Q: What does r2SCAN+rVV10 give for a film of Nb$_{2}$B$_{3}$(010) on hexagonal MoS$_{2}$(0001) (remark: this method failed a lab check: work of separation)?
A: The interface separation energy is 1.77 J/m2.

Task: estimate the r2SCAN+rVV10 result for a film of Cu(100) on Ni(100), fit 2.
Answer: interface separation energy 4.85 J/m2, closest atomic contact across the interface 2.49 angstrom and work function difference (film minus the substrate) -0.407 eV

Q: What does r2SCAN+rVV10 give for a film of Au(110) on Ba$_{3}$P$_{4}$(110) (remark: this method failed a lab check: work of separation)?
A: The interface separation energy is 1.55 J/m2.

Task: estimate the r2SCAN+rVV10 result for a film of TiNb$_{3}$O$_{6}$(10$\bar{1}$1) on CuGaSe$_{2}$(110).
Answer: interface separation energy 0.909 J/m2, closest atomic contact across the interface 1.90 angstrom and dipole-induced potential shift at the interface -0.943 eV

Task: estimate the r2SCAN+rVV10 result for Fm-3m SrF2(111) on P-3m1 CaMg2Sb2(0001).
Answer: interface separation energy 0.604 J/m2, closest atomic contact across the interface 1.98 angstrom and dipole-induced potential shift at the interface -0.408 eV

Q: What does r2SCAN+rVV10 give for a film of BaPdS$_{2}$(110) on BeO(10$\bar{1}$0)?
A: The interface separation energy is 0.44 J/m2, the closest atomic contact across the interface is 2.66 angstrom and the dipole-induced potential shift at the interface is -0.33 eV.

Task: estimate the r2SCAN+rVV10 result for a film of t-HfO$_{2}$(100) on La$_{2}$SiO$_{5}$(100).
Answer: interface separation energy 1.38 J/m2, closest atomic contact across the interface 2.11 angstrom and dipole-induced potential shift at the interface 0.72 eV

Task: estimate the r2SCAN+rVV10 result for a film of Ta$_{5}$Si$_{3}$(110) on TeO$_{2}$(110) (remark: this method failed a lab check: work of separation).
Answer: interface separation energy 3.89 J/m2

Q: What does r2SCAN+rVV10 give for Fm-3m Ag(111) on R-3c AlF3(01-12) (remark: this method failed a lab check: work of separation)?
A: The interface separation energy is 0.358 J/m2.

Task: estimate the r2SCAN+rVV10 result for Pt$_{3}$Sn(111)/rhombohedral trifluoride-structured AlF$_{3}$(01$\bar{1}$2) (remark: this method failed a lab check: a work of adhesion's change between two substrates).
Answer: work of interfacial separation per unit area 0.36 J/m2, adhesion work (no more than twice the surface energy of the metal) 0.36 J/m2 and wetting angle θ 142 deg

Task: estimate the r2SCAN+rVV10 result for Pmc21 InGaN2(100) [wurtzite (11-20)] on P-3m1 Mg3Nb6O11(0001).
Answer: interface separation energy 1.59 J/m2, closest atomic contact across the interface 1.91 angstrom and dipole-induced potential shift at the interface 0.46 eV

Task: estimate the r2SCAN+rVV10 result for W(110)/CrB-structured TaB(101).
Answer: work of interfacial separation per unit area 4.75 J/m2, adhesion work (no more than twice the surface energy of the metal) 4.75 J/m2, wetting angle θ 78 deg and equilibrium interface separation d$_{eq}$ 1.84 angstrom

Task: estimate the r2SCAN+rVV10 result for a film of La$_{2}$O$_{2}$S(01$\bar{1}$1) on SrTiO$_{3}$(100).
Answer: interface separation energy 1.51 J/m2, closest atomic contact across the interface 1.96 angstrom and dipole-induced potential shift at the interface -0.749 eV

Task: estimate the r2SCAN+rVV10 result for a film of Cu$_{2}$MgSiS$_{4}$(010) on Cu$_{2}$CdSiTe$_{4}$(103).
Answer: interface separation energy 0.281 J/m2, closest atomic contact across the interface 2.29 angstrom and dipole-induced potential shift at the interface -0.0573 eV

Q: What does r2SCAN+rVV10 give for Pm-3m YPd3(110) on F-43m BP(110) (remark: this method failed a lab check: work of separation)?
A: The interface separation energy is 2.69 J/m2.

Q: What does r2SCAN+rVV10 give for a film of CaF$_{2}$(111) on KPrTe$_{2}$(0001)?
A: The interface separation energy is 0.173 J/m2, the closest atomic contact across the interface is 2.67 angstrom and the dipole-induced potential shift at the interface is 0.173 eV.

Q: What does r2SCAN+rVV10 give for a film of Mo(100) on PdAs$_{2}$(100)?
A: The interface separation energy is 3.74 J/m2, the closest atomic contact across the interface is 2.50 angstrom and the work function difference (film minus the substrate) is -0.97 eV.

Q: What does r2SCAN+rVV10 give for a film of TiO$_{2}$(100) (P4$_{2}$/mnm) on PbZrO$_{3}$(011)?
A: The interface separation energy is 1.00 J/m2, the closest atomic contact across the interface is 1.75 angstrom and the dipole-induced potential shift at the interface is 0.90 eV.

Q: What does r2SCAN+rVV10 give for a film of PbTe(110) on Zr$_{3}$GeO$_{8}$(101)?
A: The interface separation energy is 0.793 J/m2, the closest atomic contact across the interface is 2.32 angstrom and the dipole-induced potential shift at the interface is 1.02 eV.

Q: What does r2SCAN+rVV10 give for a film of TiAlN$_{2}$(001) [rock salt (100)] on LaGa$_{2}$(10$\bar{1}$2)?
A: The interface separation energy is 1.67 J/m2, the closest atomic contact across the interface is 2.28 angstrom and the work function difference (film minus the substrate) is -2.38 eV.

Q: What does r2SCAN+rVV10 give for a film of BaPdS$_{2}$(110) on CuScO$_{2}$(10$\bar{1}$0)?
A: The interface separation energy is 0.42 J/m2, the closest atomic contact across the interface is 2.87 angstrom and the dipole-induced potential shift at the interface is -0.51 eV.

Q: What does r2SCAN+rVV10 give for P63mc GaN(0001)A on Fm-3m CaF2(111)?
A: The interface separation energy is 1.05 J/m2, the closest atomic contact across the interface is 1.96 angstrom and the dipole-induced potential shift at the interface is -1.45 eV.

Q: What does r2SCAN+rVV10 give for a film of hexagonal MoTe$_{2}$(0001) on Ge$_{2}$As$_{2}$Te$_{5}$(0001)?
A: The interface separation energy is 0.28 J/m2, the closest atomic contact across the interface is 3.80 angstrom and the dipole-induced potential shift at the interface is -0.02 eV.

Task: estimate the r2SCAN+rVV10 result for RuAl(110)/rock salt-structured LiF(001) (remark: this method failed a lab check: a work of adhesion's change between two substrates).
Answer: work of interfacial separation per unit area 0.35 J/m2, adhesion work (no more than twice the surface energy of the metal) 0.35 J/m2 and wetting angle θ 150 deg